Computed values

compound; space group; system; functional; remark; result
Fe₅O₈; C2/m; -; r2SCAN+U; -; elastic tensor component C46 19.5 GPa
ZrTi₂N₄; Cmcm; -; r2SCAN + SOC; The undoped crystal's own electrons and holes change the coefficient by 10 μV/K or more up to 10²¹ per cm³ at 300 K, up to 10²¹ at 600 K and up to 10²¹ at 900 K, and the second set's often at heavier doping and lower temperature too. Those values hang on the overlap, and on giving electrons and holes the same relaxation time. r2SCAN can close a real gap. HSE06 gives these bands no gap; "a-axis electrical conductivity per relaxation time σ/τ of the undoped material at 300 K 30 ×10¹⁸ per Ω m s; a-axis electrical conductivity per relaxation time σ/τ of the undoped material at 600 K 32 ×10¹⁸ per Ω m s; a-axis electrical conductivity per relaxation time σ/τ of the undoped material at 900 K 37 ×10¹⁸ per Ω m s; relaxation-time-normalized electrical conductivity of the undoped crystal parallel to the b axis at 300 K 21 ×10¹⁸ per Ω m s; relaxation-time-normalized electrical conductivity of the undoped crystal parallel to the b axis at 600 K 23 ×10¹⁸ per Ω m s; relaxation-time-normalized electrical conductivity of the undoped crystal parallel to the b axis at 900 K 25 ×10¹⁸ per Ω m s"
TiNb(PO4)3; R3c; -; r2SCAN; -; "energy above the convex hull 0.0 meV atom⁻¹; energy of cohesion 5.96 eV per atom; volumetric mass density 2.99 g/cm³"
Hf2TaS3Se3; R3; sheet, 1 layer; r2SCAN+D3(BJ); -; cleaving energy 0.39 J m-2
C₁₂H₁₈Br₄; Cc; H monovacancy, Wyck. 4a, frac. coords. 0.39 0.4 0.06; r2SCAN+rVV10 with HSE06 band edges; further charges may be stable; "unpaired-spin count for q = +1 0.00; unpaired-spin count for q = 0 1; unpaired-spin count for q = -1 0.00"
Ag₂Se₂O₇; P1̄; -; r2SCAN; -; "energy above the convex hull 20 meV atom⁻¹; energy of cohesion 3.31 eV per atom; volumetric mass density 5.13 g/cm³"
ZrNbAu; P4/nmm; -; r2SCAN; -; "average Zr Bader charge 1.32 e; average Nb Bader charge -0.30 e; average Au Bader charge -1.02 e"
PbCrSeO6; C2; -; r2SCAN; -; "Vzz at the Pb nucleus -14.4 ×10²¹ V/m²; (Vxx − Vyy)/Vzz at the Pb site 0.19; Vzz at the Cr nucleus -6.54 ×10²¹ V/m²; (Vxx − Vyy)/Vzz at the Cr site 0.09; size of the Cr NMR quadrupolar coupling CQ 23.7 MHz; highest Cr NQR frequency 11.9 MHz"
ZnAl₂Se₄; I4̄2m; -; r2SCAN + SOC; -; "depth of the split-off band below the valence-band maximum 0.35 eV; spin-splitting energy ΔE (VB) 0.00 meV; CB spin splitting 0.00 meV; linear spin-splitting coefficient of the conduction band 0.05 eV Å"
V₂AlC; R3̄m; -; r2SCAN; -; average volume per atom 12.1 Å³ per atom
Mn₃Fe₄Co₂Ni(110) slab; Pmmm; 6.0 Å thick layer; PBEsol; doubtful; WF 5.11 eV
MnC4N6; P42/mnm; -; HSE06; -; "electronic part of the relative permittivity (εel) 2.58; refractive index (RI) 1.61; birefringence δ 0.425; sub-bandgap reflectance 0.054; electronic part of the polarisability (αel) 15.0 Å³ per formula unit"